Simulation summary

r2SCAN+U predicts that CsCr3F9 (P6/mmm) has a states at the Fermi level of 0.10 per eV per atom.
r2SCAN+rVV10 and r2SCAN gives chalcopyrite silver aluminum telluride (remark: signs depend on the cell's orientation) a piezoelectric strain coefficient (d14) of 5.6 pC/N and a piezoelectric strain coefficient (d36) of 0.2 pC/N.
r2SCAN predicts that CsRbBr2F2 (I4mm) has a static dielectric constant of 9.
r2SCAN with spin–orbit coupling predicts that ordered Sr<sub>1.5</sub>Ca<sub>0.5</sub>PaP<sub>3</sub> (C2/m, no. 12) has a valence spin splitting of 0.00 meV, a valence spin splitting coefficient α of 0.00 eV Å, a conduction spin splitting of 0.00 meV and a conduction spin splitting coefficient α of 0.00 eV Å.
v2-sregTM predicts that MnPd<sub>2</sub>Al (I4/mmm, no. 139) (lattice fixed to that of MnPd<sub>2</sub>Ga) has a net magnetic moment of 1.0 μB per atom.
revTPSS gives BaScRhO<sub>6</sub> (P312, no. 149) a density of states within about 0.2 eV of the Fermi level of 0.586 states/eV per atom, a spin polarisation near the Fermi level of 76.78 % and a largest spin moment on one atom of 0.978 μB.
r2SCAN with HSE06 band edges gives the point defect F<sub>O</sub> in tricalcium aluminate (I4/mmm, no. 139) (8g (0, 0.5, 0.08), in the defect's most favourable growth limit) a formation energy with Fermi level at valence band top (charge +1) of -2.28 eV, a formation energy with Fermi level at valence band top (charge 0) of 1.31 eV and a formation energy with Fermi level at valence band top (charge -1) of 5.29 eV.
r2SCAN gives the point defect Ag<sub>Cu</sub> in La<sub>3</sub>CuGeS<sub>7</sub> (P6<sub>3</sub>, no. 173) (1 out of 4) a calculated widest gap near the Fermi level of 2.093 eV and a calculated gap between filled and empty levels of 2.093 eV. When undoped La3CuGeS7 (hexagonal, P63) is measured, the band gap is 2.57 eV (approximate value).